Calculated properties

Crystal & Symmetry & Theory & Remark & Result \\
\hline
Co₂Cu₄NiPt & No. 99 & EAM (force field) & - & conventional cell volume 94.45 Å³; number of formula units Z 1; volume per atom 11.81 Å³ \\
CaNa₆O₈PdSc₂ & No. 2 & r2SCAN+rVV10 & - & cell volume V 233.5 Å³; number of formula units Z 1 \\
V4WOs & Cmmm & DFT-PBEsol & - & volume of the conventional unit cell 160.8 Å³; number of atoms in the cell 12 \\
La₂O₆RuV & No. 123 & PET-OMat-S (machine-learned potential) & not the ground state & volume of the conventional unit cell (Z = 1) 124.8 Å³ \\